| Compound | Symmetry | Theory | Energy above the hull (EAH) [meV per atom] | Energy of cohesion [eV per atom] | D(EF) [per eV per atom] | Unrenormalised electronic heat capacity coefficient [mJ/(mol K²)] | Calculated density [g cm⁻³] |
|---|---|---|---|---|---|---|---|
| La3Pd2In9 intermetallic | Immm, #71 | r2SCAN | 31 | 3.61 | 0.36 | 11.9 | 7.94 |
| Mg2Ag8Al intermetallic | Immm, #71 | r2SCAN | 62 | 2.78 | 0.28 | 7.4 | 8.00 |
| CaZn17Al | R3m | r2SCAN | 83 | 1.67 | 0.28 | 12.7 | 6.62 |
| Ni3RhB2 (nickel rhodium boride) | C2/m, #12 | r2SCAN | 58 | 5.55 | 0.39 | 5.52 | 8.29 |
| Ca6Ag5 | Immm | r2SCAN | 52 | 2.68 | 0.78 | 20.1 | 4.34 |
| Rh2RuO6 (rhodium ruthenium oxide) | P4_2/mnm, #136 | r2SCAN | 0.0 | 4.87 | 0.35 | 7.47 | 7.16 |
| Gd2NiRu3 intermetallic | R-3m, #166 | r2SCAN | 0.0 | 5.56 | 0.74 | 10.38 | 10.89 |
| LaNi5In7 intermetallic | Imm2, #44 | r2SCAN | 109 | 3.61 | 0.53 | 16.1 | 8.78 |